Computed values

r2SCAN+rVV10 with HSE06 band edges gives the Zn_Tm defect in CsTmZnTe3 in #63 (in the growth that favours it most) (remark: further charges may be stable) a defect formation energy with E_F halfway between the VBM and CBM of 0.49 eV.
r2SCAN predicts that Au2NbVS4 in P-6m2 has an electric field gradient V_zz at Nb of -5.80 ×10²¹ V/m², an asymmetry parameter η of the Nb EFG tensor of 0.07, a Nb quadrupolar coupling magnitude of 44.9 MHz, a maximum niobium nuclear quadrupole resonance (NQR) frequency of 7.48 MHz, an electric field gradient V_zz at V of -3.94 ×10²¹ V/m² and an asymmetry parameter η of the V EFG tensor of 0.88.
r2SCAN with HSE06 band edges predicts that the Ti_Si defect in HP2-SiS2 (site 4e at 0.37 0.13 0.0) has an acceptor level (-/0) above E_v of 2.98 eV and an acceptor level (-/0) below E_c of 0.88 eV.
r2SCAN predicts that Y3GaSi in #65 has a resistivity–mean free path product along the worst axis of 75.2 ×10⁻¹⁶ Ω m².
r2SCAN+rVV10 predicts that a BiTeI/Mo0.75W0.25S2 van der Waals heterostructure has an interlayer binding energy of 13.60 meV Å⁻², an interlayer distance of 3.532 Å and an interfacial dipole shift of -0.055 eV.
r2SCAN + spin-orbit coupling predicts that holes in KTiPSe5 in #12 (remark: The undoped crystal's own electrons and holes change the coefficient by 10 μV/K or more up to 10¹⁹ per cm³ at 900 K, and the second set's often at heavier doping and lower temperature too. Those values hang on the gap, and on giving electrons and holes the same relaxation time. r2SCAN usually makes a gap too narrow. HSE06 gives these bands a gap of 1.63 eV) has a Seebeck coefficient S at T = 600 K and doping concentration 1e+18 cm⁻³ of 708 uV/K, a Seebeck coefficient S at T = 600 K and doping concentration 1e+19 cm⁻³ of 510 uV/K, a Seebeck coefficient S at T = 600 K and doping concentration 1e+20 cm⁻³ of 314 uV/K and a Seebeck coefficient S at T = 600 K and doping concentration 1e+21 cm⁻³ of 130 uV/K.
r2SCAN+U gives CaNi2O4 in Pbcm a Ni quadrupolar coupling magnitude of 12.9 MHz and a maximum nickel nuclear quadrupole resonance (NQR) frequency of 7.37 MHz.
r2SCAN+rVV10 predicts that BaSrVS4 in P21/m has an elastic constant C46 of -4.0 GPa.
r2SCAN predicts that La4NiPt in #11 has an elastic constant C46 of -4.0 GPa.
r2SCANh, of the electrons alone, at long wavelengths gives MgGa(CN2)2(OH) in Cc a birefringence Δn of 0.514 and a refractive index n of 1.848.
r2SCAN+U predicts that MnTiO3 in R3c has an effective mass of electrons of 3.40 m0.
r2SCAN predicts that SrAuSi3 in #107 has a vibrational contribution to the free energy at 50 K of 35 meV/atom, a vibrational contribution to the free energy at 100 K of 31 meV/atom, a vibrational contribution to the free energy at 200 K of 14 meV/atom, a vibrational contribution to the free energy at 298 K of -14 meV/atom, a vibrational contribution to the free energy at 600 K of -142 meV/atom and a vibrational contribution to the free energy at 1000 K of -370 meV/atom.
r2SCAN predicts that YGeF7 in P21 has a vibrational contribution to the free energy at 50 K of 57 meV/atom, a vibrational contribution to the free energy at 100 K of 55 meV/atom, a vibrational contribution to the free energy at 200 K of 45 meV/atom, a vibrational contribution to the free energy at 298 K of 25 meV/atom, a vibrational contribution to the free energy at 600 K of -71 meV/atom and a vibrational contribution to the free energy at 1000 K of -255 meV/atom.
r2SCAN+U shifted to the HSE06 gap predicts that Zn2Mn(PO4)2 in #2 has a refractive index at 27° from [001] at a wavelength of 589 nm of 1.70, a refractive index for 589 nm light polarised at an angle of 25° to the b-axis of 1.73 and a refractive index n at 58° from [100] (λ = 589 nm) of 1.74.
PBEsol predicts that Ag3O in P-31m has a density of states within about 0.2 eV of the Fermi energy of 0.185 states/eV per atom.
r2SCAN+rVV10 gives Ag5AsSe4Cl2 in #38 an effective mass of electrons of 0.24 m0.